First-principles data

| crystal | symmetry | system | method | remark | result |
|---|---|---|---|---|---|
| K2CaSn2S4 | C2/m | - | HSE06 | - | V/N 31.6 Å^3/atom |
| KRu2(P2O7)2 | P-1 | - | HSE06 | - | calculated direct band gap 0.50 eV |
| Sc5Rh2Al4 | Pbam | (100) surface | r2SCAN | - | electron work function 3.58 eV |
| Nb2FeNi9 | P4/mmm | - | SOGGA | doubtful: it includes the strain energy of another functional's geometry | E_f -0.18 eV atom⁻¹ |
| Ag5IF4 | C2/m | - | r2SCAN + spin-orbit coupling | - | VB spin splitting 0.00 meV; spin-splitting parameter α of the valence band 0.00 eV Å; magnitude of the conduction-band spin splitting 0.00 meV; conduction-band spin-splitting coefficient α 0.00 eV Å |
| EuZnIn | Imm2 | - | PBEsol | - | mean Zn–neighbor distance (10 nearest neighbors) 3.113 Å |
| Eu2BN2Br | R-3m | - | HSE06 | - | ε_inf 4.05; refraction index 2.01; birefringence 0.063; R (below E_g) 0.113; electronic dipole polarizability 15.0 Å³ per formula unit |
| CuPd(110) coating on Y2Si2O7(110) | - | - | r2SCAN+rVV10 | - | interfacial distance 2.28 Å |
| Sr2OIF | Cmme | - | r2SCAN+rVV10 | - | O 2p orbital occupancy per atom 5.4; barycentre of the filled part of the O 2p band referenced to the valence band edge E_v -0.63 eV; I 5p orbital occupancy per atom 5.7; barycentre of the filled part of the I 5p band referenced to the valence band edge E_v -2.11 eV; F 2p orbital occupancy per atom 5.8; barycentre of the filled part of the F 2p band referenced to the valence band edge E_v -4.24 eV |
| Mg2Rh3In | Cmmm | -0.75% uniaxial strain along [100] | r2SCAN | - | N(E) within ~0.2 eV of E_F 0.371 states/eV per atom; strain energy 0.532 meV/atom; tension-positive uniaxial stress -1.487 GPa |
| Pd(001) coating on CaSnO3(001) | - | - | r2SCAN+rVV10 with HSE06 band edges | - | Schottky barrier to the conduction band 1.18 eV |
| Rb2HgNpCl6 | R-3 | - | r2SCAN+rVV10 | - | in-plane (ab) hole effective mass 1.5 mₑ; m*_h,∥c 3.9 mₑ |
| Ti3NbO8 | P2/m | (001) surface plane, O termination above Ti | r2SCAN+U | - | electron work function 5.23 eV |
| HfZrTiNi3PdAs4 | Pm | - | r2SCAN | - | Hf 5d orbital occupancy per atom 3.2; centre of gravity of the occupied Hf 5d states with respect to the Fermi energy -3.35 eV; Zr 4d orbital occupancy per atom 3.2; centre of gravity of the occupied Zr 4d states with respect to the Fermi energy -3.02 eV; Ti 3d orbital occupancy per atom 2.9; centre of gravity of the occupied Ti 3d states with respect to the Fermi energy -2.37 eV |
| β-BiB3O6 | P21/c | holes | r2SCAN + spin-orbit coupling | - | maximum S²σ/τ at 300 K 8.5 ×10¹⁰ W/(m K² s); maximum S²σ/τ at 600 K 14 ×10¹⁰ W/(m K² s); maximum S²σ/τ at 900 K 17 ×10¹⁰ W/(m K² s) |
| YTa2Si2 | I4/mmm | - | r2SCAN | - | main component V_zz of the EFG tensor at Y -6.98 ×10²¹ V/m²; EFG asymmetry (Y) 0.00; main component V_zz of the EFG tensor at Ta 9.76 ×10²¹ V/m²; EFG asymmetry (Ta) 0.00; magnitude of the Ta quadrupole coupling constant 748 MHz; highest-frequency Ta NQR line 160 MHz |